crystal & symmetry & system & theory & result \\
\hline
SnY₂Se₄ & C2/m, No. 12 & - & r2SCAN+rVV10 & elastic constant (C46) 0.5 GPa \\
VTiCa₂O₆ & C2/m, No. 12 & - & r2SCAN+U & gap slope with pressure -8.7 meV/GPa; calculated gap slope with log volume 1.66 eV; calculated least direct gap slope with log volume 1.23 eV; log moment slope with log volume 0.51; hydrostatic bulk modulus 190 GPa \\
Y2CuIn & P4/mmm & - & r²SCAN & density of states within about 0.2 eV of the Fermi level 0.678 states/eV per atom; Drude plasma energy (mean over directions) 3.975 eV; Drude plasma energy (in the basal plane) 4.073 eV; Drude plasma energy (along c) 3.771 eV; resistivity times mean free path, ρλ (mean over directions) 15.53 10⁻¹⁶ Ω m²; resistivity times mean free path, ρλ (in the basal plane) 14.81 10⁻¹⁶ Ω m² \\
Fe₄LuB & P6/mmm, No. 191 & neutral missing Lu atom (20-fold site), supercell of 36 atoms & GGA-PBEsol & density of states within about 0.4 eV of the Fermi level 0.935 states/eV per atom; spin polarisation near the Fermi level -14.75 %; net spin moment of the cell 41.62 μB; largest spin moment on one atom 2.333 μB \\